barytocalcite Ba<sub>0.5</sub>Ca<sub>0.5</sub>CO<sub>3</sub>, interstitial H atom
functional: hybrid DFT (HSE06)
transition level ε(−1/+1) measured from the VBM: 3.38 eV
transition level ε(−1/+1) measured down from the CBM: 3.34 eV

ordered Hf<sub>0.5</sub>Zr<sub>0.5</sub>O<sub>2</sub> (Pc), F-on-O substitution paired with a W-on-Hf substitution, modeled as an ordered alloy
functional: hybrid DFT (HSE06)
remark: some electrons of F_O–W_Hf(-2) may be the host's own; some electrons of F_O–W_Hf(-5) may be the host's own; F_O–W_Hf(-5) may not be converged
transition level ε(−5/−2) measured from the VBM: 5.20 eV
transition level ε(−5/−2) measured down from the CBM: 0.38 eV

wurtzite AlN (P63mc), Li on Al's site next to Li on Al's site
functional: PBE0
remark: the host may rearrange around Li_Al–Li_Al(0); Li_Al–Li_Al can rearrange into a lower defect
transition level ε(−1/0) measured from the VBM: 2.03 eV

CdZn3Se4 (P-43m), N on Se's site
functional: r²SCAN with HSE06 band edges
transition level ε(−1/0) measured from the VBM: 0.11 eV
transition level ε(−1/0) measured down from the CBM: 1.99 eV

ordered MgSiAs<sub>0.5</sub>P<sub>1.5</sub> (C2), As vacancy
functional: DD-RSH-CAM
transition level ε(+2/+3) measured from the VBM: 0.43 eV
transition level ε(+2/+3) measured down from the CBM: 1.66 eV
transition level ε(+1/+2) measured from the VBM: 0.53 eV
transition level ε(+1/+2) measured down from the CBM: 1.56 eV
transition level ε(0/+1) measured from the VBM: 1.00 eV
transition level ε(0/+1) measured down from the CBM: 1.09 eV

Rb<sub>4</sub>ThMo<sub>4</sub>O<sub>16</sub> (C2/c), antisite Mo on the Th sublattice
functional: r²SCAN with HSE06 band edges
transition level ε(−2/−1) measured from the VBM: 4.93 eV
transition level ε(−2/−1) measured down from the CBM: 0.22 eV

SnNb2O6 (C2/c), F on O's site, site 8f at 0.14 0.46 0.93
functional: hybrid DFT (HSE06)
remark: further charges may be stable
transition level ε(0/+1) measured from the VBM: 1.96 eV
transition level ε(0/+1) measured down from the CBM: 0.55 eV

β-gallia (C2/m), Li-on-Ga substitution paired with a Si-on-Ga substitution
functional: hybrid DFT (HSE06)
transition level ε(0/+1) measured from the VBM: 1.11 eV
transition level ε(0/+1) measured down from the CBM: 3.07 eV
transition level ε(−1/0) measured from the VBM: 1.33 eV
transition level ε(−1/0) measured down from the CBM: 2.85 eV

Na<sub>2</sub>SiO<sub>2</sub>(OH)<sub>2</sub>·4H<sub>2</sub>O (P-1), O vacancy, Wyckoff position 2i (0.38, 0.15, 0.16)
functional: r²SCAN+rVV10 with HSE06 band edges
remark: further charges may be stable
transition level ε(0/+2) measured from the VBM: 2.15 eV
transition level ε(0/+2) measured down from the CBM: 4.25 eV

platinum monosulfide (PtS) (P4<sub>2</sub>/m), Pt self-interstitial
functional: r²SCAN with HSE06 band edges
remark: further charges may be stable
transition level ε(+1/+2) measured from the VBM: 0.47 eV
transition level ε(+1/+2) measured down from the CBM: 0.79 eV
transition level ε(0/+1) measured from the VBM: 1.02 eV
transition level ε(0/+1) measured down from the CBM: 0.23 eV

α-titanium nitride iodide, N self-interstitial
functional: hybrid DFT (HSE06)
remark: further charges may be stable
transition level ε(−1/+1) measured from the VBM: 0.12 eV
transition level ε(−1/+1) measured down from the CBM: 0.42 eV

Hg<sub>2</sub>CdTe<sub>3</sub> (Cc), Te vacancy, at (0.37, 0.42, 0.12), Wyckoff 4a
functional: hybrid DFT (HSE06)
remark: further charges may be stable
transition level ε(+1/+2) measured from the VBM: 0.48 eV
transition level ε(+1/+2) measured down from the CBM: 0.00 eV
transition level ε(0/+1) measured from the VBM: 0.48 eV
transition level ε(0/+1) measured down from the CBM: 0.00 eV

Ir<sub>3</sub>Si<sub>5</sub> (P2<sub>1</sub>/c), Al-on-Si substitution, site multiplicity 4, Wyckoff letter e, coordinates 0.14 0.11 0.89
functional: DD-RSH-CAM
transition level ε(−1/0) measured from the VBM: 0.01 eV
transition level ε(−1/0) measured down from the CBM: 1.30 eV

Sr<sub>2</sub>ScGaS<sub>5</sub> (Cmc2<sub>1</sub>), S vacancy, at (0, 0.29, 0.02), Wyckoff 4a
functional: DD-RSH-CAM
remark: further charges may be stable
transition level ε(+1/+2) measured from the VBM: 2.46 eV
transition level ε(+1/+2) measured down from the CBM: 1.11 eV
transition level ε(0/+1) measured from the VBM: 3.19 eV
transition level ε(0/+1) measured down from the CBM: 0.38 eV

bixbyite In2O3 (Ia-3), interstitial F next to interstitial F
functional: hybrid DFT (HSE06)
remark: F_i–F_i(0) can rearrange into a lower defect; F_i–F_i can rearrange into a lower defect
transition level ε(−1/0) measured from the VBM: 0.92 eV
transition level ε(−1/0) measured down from the CBM: 1.69 eV

AgZnInTe3 (Cm), Mg on In's site
functional: hybrid DFT (HSE06)
transition level ε(−1/0) measured from the VBM: 0.03 eV
transition level ε(−1/0) measured down from the CBM: 0.99 eV

SrCuSbOSe<sub>2</sub> (P2<sub>1</sub>/m), O vacancy
functional: hybrid DFT (HSE06)
remark: further charges may be stable
transition level ε(0/+2) measured from the VBM: 0.36 eV
transition level ε(0/+2) measured down from the CBM: 1.51 eV

HfSnS<sub>3</sub> (Pnma), antisite Sn on the Hf sublattice
functional: r²SCAN+rVV10 with HSE06 band edges
transition level ε(−1/0) measured from the VBM: 1.31 eV
transition level ε(−1/0) measured down from the CBM: 0.36 eV
transition level ε(−2/−1) measured from the VBM: 1.39 eV
transition level ε(−2/−1) measured down from the CBM: 0.28 eV

α-Ga<sub>4</sub>GeO<sub>8</sub> (C2/m), Ga self-interstitial
functional: hybrid DFT (HSE06)
transition level ε(+1/+3) measured from the VBM: 2.95 eV
transition level ε(+1/+3) measured down from the CBM: 1.33 eV

spinel zinc indate (Fd-3m), Li-on-Zn substitution
functional: DD-RSH-CAM
remark: further charges may be stable
transition level ε(−1/0) measured from the VBM: 1.45 eV
transition level ε(−1/0) measured down from the CBM: 2.73 eV

BaSi7N10 (Pc), Ba vacancy
functional: r²SCAN with HSE06 band edges
remark: further charges may be stable
transition level ε(−2/−1) measured from the VBM: 1.60 eV
transition level ε(−2/−1) measured down from the CBM: 3.68 eV

B-tantalum(V) oxide, H-on-O substitution, crystallographic site 8f, atomic coordinates (0.11, 0.45, 0.97)
functional: DD-RSH-CAM
remark: further charges may be stable
transition level ε(0/+1) measured from the VBM: 4.87 eV
transition level ε(0/+1) measured down from the CBM: 0.84 eV

ordered CuBSe<sub>0.5</sub>S<sub>1.5</sub> (C2), antisite Se on the B sublattice
functional: hybrid DFT (HSE06)
transition level ε(0/+1) measured from the VBM: 0.47 eV
transition level ε(0/+1) measured down from the CBM: 2.11 eV
transition level ε(−1/0) measured from the VBM: 1.20 eV
transition level ε(−1/0) measured down from the CBM: 1.37 eV
transition level ε(−2/−1) measured from the VBM: 1.62 eV
transition level ε(−2/−1) measured down from the CBM: 0.95 eV

Tb<sub>3</sub>Cu<sub>3</sub>Sb<sub>4</sub> (I-43d), Sb vacancy
functional: r²SCAN with HSE06 band edges
remark: 4f levels left out
transition level ε(−1/0) measured from the VBM: 0.28 eV
transition level ε(−1/0) measured down from the CBM: 0.30 eV